Within GGA-PBEsol, KPN2 [Fd-3m] is found to have a minimum optical phonon frequency ω_min at the Γ point (imaginary modes negative) of -243.2 cm-1, an average high-frequency dielectric constant of 4.205, a n_∞ (orientational average) of 2.051 and a Δn (n_e − n_o) of 0.000.

Al2Se5 [C2/m] (-3% uniaxial strain along [010]) was studied in rVV10, where its minimum optical phonon frequency ω_min at the Γ point (imaginary modes negative) equals 41.68 cm-1.